First-principles data

coloradoite (HgTe) | DFT (PBE) | volume of the conventional unit cell: 296.1 Å³ | number of atoms in the cell: 8
tetragonal CdZn₄O₅ (space group I4̄m2) | DFT (PBEsol) | volume of the conventional unit cell: 250.5 Å³ | number of atoms in the cell: 20
rhombohedral Ag₃AuTe₂ (space group R32) | PET-OMat-S (machine-learned potential) | volume of the conventional unit cell (hexagonal axes): 541.6 Å³ | number of formula units Z: 3
La2VPt3Si4 (space group P-4m2) | r2SCAN meta-GGA | volume of the conventional unit cell: 184.2 Å³ | number of atoms in the cell: 10
tetragonal NbAsO₅ (space group P4/nmm) | DFT-LDA | volume of the conventional unit cell (14 atoms): 175.8 Å³
trigonal BaScCu₂Si₂ (space group P3̄m1) | HISS | volume of the conventional unit cell: 120.8 Å³ | number of formula units Z: 1
trigonal TiWAlC (space group P3̄m1) | optB88-vdW | volume of the conventional unit cell: 108.8 Å³ | number of formula units Z: 2
monoclinic TaMoO₅ (space group C2/c) | r2SCAN meta-GGA | volume of the conventional unit cell (28 atoms): 338.2 Å³ | volume per atom: 12.08 Å³
monoclinic Hg₂Ge₂AsP₃ (space group C2) | r2SCAN meta-GGA | volume of the conventional unit cell: 369.6 Å³ | number of atoms in the cell: 16
LiIrZnAl (space group F-43m) | DFT (PBEsol) | volume of the conventional unit cell: 213.3 Å³ | number of atoms in the cell: 16 | volume per atom: 13.33 Å³
Sn3Ge4S3Se4 (space group R3m) | BLYP (remark: doubtful: it relaxed to a cell whose proportions differ from the given one's by over 8%) | volume of the conventional unit cell (hexagonal axes, Z = 3): 1164 Å³ | volume per atom: 27.71 Å³
Mg3Zn2Se5 (space group I-4m2) | TM | volume of the conventional unit cell: 489.4 Å³ | number of atoms in the cell: 20